Simulation summary

When ZnPd2Y6 in Immm, no. 71 is calculated with r²SCAN, the net magnetization is 0.00 μB per atom.

When LaCu3Te3 in R-3 is calculated with r²SCAN with spin–orbit coupling, the spin-orbit split-off energy is 0.46 eV, the spin-splitting energy ΔE (VB) is 0.00 meV, the valence-band spin-splitting coefficient α is 0.00 eV Å, the conduction-band spin splitting is 0.00 meV and the spin-splitting parameter α of the conduction band is 0.00 eV Å.

We ran r²SCAN+rVV10 shifted to the HSE06 gap on SnKCsSeS2 in C2/m, no. 12 and found that its refractive index n (λ → ∞) is 2.04, its ε_inf is 4.15, its real part of the complex refractive index at 589 nm is 2.13, its static electronic birefringence is 0.160, its optical birefringence at 589 nm is 0.192 and its Abbe's number is 14.

When InGa3AsSb3 in Cm (at 6 GPa) is calculated with PET-MAD-S 1.6 (machine-learned potential), the frequency of the lowest Γ-point optical mode (negative values denote imaginary frequencies) is 41.50 cm-1.